Calculations on ReGe in P2₁3 with LDA yield a conventional cell volume (Z = 4) of 114.1 Å³.
Calculations on Cd₃ZnTe₂Se₂ in Pm with Stillinger-Weber (force field) yield a volume of the unit cell of 234.8 Å³ and a number of formula units Z of 1.
Calculations on La₂YNi in Pnma with PBEsol yield a volume of the conventional unit cell of 437.2 Å³ and a number of atoms in the cell of 16.
With LDA, we obtain for PdAg3 in Pm-3m a unit cell volume of 62.12 Å³ and a number of atoms in the cell of 4.
With r²SCAN, we obtain for ZnIn₂TiO₆ in R3 a unit cell volume (hexagonal axes, 30 atoms) of 347.0 Å³ and a volume per atom of 11.57 Å³.
Calculations on Ge₃Si₂C in Imm2 with PET-MAD-S 1.6 (machine-learned potential) yield a conventional cell volume (Z = 2) of 211.1 Å³.
With r²SCAN, we obtain for Hf₃ZrV₄Sn₄ in Amm2 a cell volume of 462.3 Å³ and a number of atoms in the cell of 24.
With HSE06, we obtain for Pt2In3 in C2/m a unit cell volume of 200.7 Å³ and a number of formula units Z of 2.
With PBEsol, we obtain for CdZnSSe in R3m a unit-cell volume (hexagonal axes, 12 atoms) of 281.4 Å³.
Calculations on PdAu₂InSb₂ in P4̄m2 with r2SCAN-L yield a unit cell volume of 141.5 Å³ and a number of formula units Z of 1.
With PBEsol, we obtain for CaHfPb₂O₆ in P4mm a cell volume (10 atoms) of 145.5 Å³.
With r2SCAN+rVV10, we obtain for Cs3BiSe4 in P212121 a cell volume V (32 atoms) of 1292 Å³.